PBEsol run on Si: the Si(001) surface with 2 N, 1 O and 1 H added, and 1 Si removed, structure 98a5ab finished: E_rel (start = 0) = -0.07 eV